{"formula": "SrCd2SbAs", "sg": "No. 11", "xc": "r2SCAN+rVV10", "magnetic moment [μB per atom]": 0.0}
{"formula": "NaMo2O4", "sg": "P21/m", "xc": "r2SCAN+rVV10", "magnetic moment [μB per atom]": 0.0}
{"formula": "Co3FeO4", "sg": "No. 23", "xc": "r2SCAN+U", "magnetic moment [μB per atom]": 0.0}
{"formula": "CsCdAuS2", "sg": "No. 67", "xc": "PBE", "magnetic moment [μB per atom]": 0.0}
{"formula": "CeZrSb", "sg": "No. 139", "xc": "r2SCAN", "magnetic moment [μB per atom]": 0.0}
{"formula": "LaCrS3", "sg": "No. 62", "xc": "PBE", "magnetic moment [μB per atom]": 0.0}
{"formula": "RbKNb2O6", "sg": "No. 8", "xc": "r2SCANh", "magnetic moment [μB per atom]": 0.0}
{"formula": "KAlTe2", "sg": "I-42d", "xc": "r2SCAN", "magnetic moment [μB per atom]": 0.0}
{"formula": "Bi2Sn2Se5", "sg": "No. 164", "xc": "r2SCAN+rVV10", "magnetic moment [μB per atom]": 0.0}
{"formula": "USb2O6", "sg": "No. 164", "xc": "r2SCAN+rVV10", "magnetic moment [μB per atom]": 0.0}
{"formula": "MnCoB", "sg": "No. 63", "xc": "r2SCAN", "magnetic moment [μB per atom]": 1.5}
{"formula": "Rb2KNaTe4", "sg": "P-6m2", "xc": "PBE", "magnetic moment [μB per atom]": 0.0}
{"formula": "Ca2SiB2O7", "sg": "No. 4", "xc": "r2SCAN", "magnetic moment [μB per atom]": 0.0}
{"formula": "Rb4Tl3In3", "sg": "Imm2", "xc": "r2SCAN+rVV10", "magnetic moment [μB per atom]": 0.0}
{"formula": "Sr2TeI2", "sg": "No. 166", "xc": "r2SCAN+rVV10", "magnetic moment [μB per atom]": 0.0}
{"formula": "Sr2CaGeH2", "sg": "Cmcm", "xc": "r2SCANh", "magnetic moment [μB per atom]": 0.0}
{"formula": "GaGe3Te", "sg": "No. 166", "xc": "r2SCAN+D4", "magnetic moment [μB per atom]": 0.0}
{"formula": "K2CaNiF6", "sg": "No. 225", "xc": "r2SCAN", "magnetic moment [μB per atom]": 0.0}
{"formula": "La3YSb2", "sg": "No. 115", "xc": "PBEsol", "magnetic moment [μB per atom]": 0.0}
{"formula": "aluminum(III) oxide", "sg": "No. 36", "xc": "r2SCAN", "magnetic moment [μB per atom]": 0.0}
{"formula": "hexagonal Ni2In", "xc": "PBE", "magnetic moment [μB per atom]": 0.0}
{"formula": "Mg2Pd", "sg": "No. 189", "xc": "r2SCAN", "magnetic moment [μB per atom]": 0.0}
{"formula": "V3Cu11Sb2", "sg": "No. 99", "xc": "r2SCAN", "magnetic moment [μB per atom]": 0.0}
{"formula": "LaRuGe3", "sg": "No. 107", "xc": "r2SCAN", "magnetic moment [μB per atom]": 0.0}